DFT results

formula	space group	functional	result
U2O2Cl5	Cmmm	r²SCAN+U	principal EFG component Vzz at the O site 2.65 ×10²¹ V/m²; oxygen electric field gradient (EFG) asymmetry parameter 0.03; magnitude of CQ(O) 1.64 MHz; maximum oxygen nuclear quadrupole resonance (NQR) frequency 0.492 MHz
LaPd₆Al	P4/mmm	DFT-r2SCAN	principal EFG component Vzz at the La site -2.58 ×10²¹ V/m²; lanthanum electric field gradient (EFG) asymmetry parameter 0.00; magnitude of CQ(La) 12.9 MHz; maximum lanthanum nuclear quadrupole resonance (NQR) frequency 2.76 MHz; principal EFG component Vzz at the Al site -0.66 ×10²¹ V/m²; aluminum electric field gradient (EFG) asymmetry parameter 0.00
HfMnAu4	P4/mmm	DFT-r2SCAN	principal EFG component Vzz at the Hf site -7.47 ×10²¹ V/m²; hafnium electric field gradient (EFG) asymmetry parameter 0.00; magnitude of CQ(Hf) 608 MHz; maximum hafnium nuclear quadrupole resonance (NQR) frequency 130 MHz; principal EFG component Vzz at the Mn site -0.63 ×10²¹ V/m²; manganese electric field gradient (EFG) asymmetry parameter 0.00
MgCoZn₁₂	C2/m	DFT-r2SCAN	principal EFG component Vzz at the Mg site -2.77 ×10²¹ V/m²; magnesium electric field gradient (EFG) asymmetry parameter 0.22; magnitude of CQ(Mg) 13.3 MHz; maximum magnesium nuclear quadrupole resonance (NQR) frequency 3.96 MHz; principal EFG component Vzz at the Co site 1.73 ×10²¹ V/m²; cobalt electric field gradient (EFG) asymmetry parameter 0.58
FrBrCl₂	R3̄m	r²SCAN+rVV10	principal EFG component Vzz at the Fr site 11.5 ×10²¹ V/m²; francium electric field gradient (EFG) asymmetry parameter 0.00; principal EFG component Vzz at the Br site 119 ×10²¹ V/m²; bromine electric field gradient (EFG) asymmetry parameter 0.00; magnitude of CQ(Br) 891 MHz; maximum bromine nuclear quadrupole resonance (NQR) frequency 445 MHz
Ca₃HgBr₈	R3̄m	r²SCAN+rVV10	principal EFG component Vzz at the Ca site 0.71 ×10²¹ V/m²; calcium electric field gradient (EFG) asymmetry parameter 0.26; magnitude of CQ(Ca) 0.702 MHz; maximum calcium nuclear quadrupole resonance (NQR) frequency 0.150 MHz
LiTlSnS₂	C2/m	r²SCAN+rVV10	principal EFG component Vzz at the Sn site -15.3 ×10²¹ V/m²; tin electric field gradient (EFG) asymmetry parameter 0.16
CuF₃	P6₃22	DFT-r2SCAN	principal EFG component Vzz at the Cu site -0.027 ×10²¹ V/m²; copper electric field gradient (EFG) asymmetry parameter 0.00; magnitude of CQ(Cu) 0.145 MHz; maximum copper nuclear quadrupole resonance (NQR) frequency 0.073 MHz; principal EFG component Vzz at the F site 20.2 ×10²¹ V/m²; fluorine electric field gradient (EFG) asymmetry parameter 0.39